Simulation summary

| Compound | Symmetry | Functional | Result |
|---|---|---|---|
| CuAl (10-1) [C2/m]/AlN (10-10) [P6_3mc] stack | - | r2SCAN+rVV10 | shortest distance across 1.86 Å; interface dipole 0.42 eV |
| CsAlF4 | P-62m | r2SCAN | electrons per atom (filled shells, Cs 5p) 5.9; band centre from the valence band top (filled shells, Cs 5p) -4.10 eV; electrons per atom (filled shells, Al 3p) 0.5; band centre from the valence band top (filled shells, Al 3p) -3.53 eV; electrons per atom (filled shells, F 2p) 5.7; band centre from the valence band top (filled shells, F 2p) -1.61 eV |
| hexagonal Cu4InNi | P6/mmm, hexagonal | r2SCAN | density 9.191 g/cm³; mean distance to the nearest neighbour 2.460 Å; mean distance from Ni to its 14 nearest neighbours 2.663 Å |
| rhombohedral AgI3Mg | R-3, rhombohedral | DD-RSH-CAM | theoretical band gap 4.60 eV |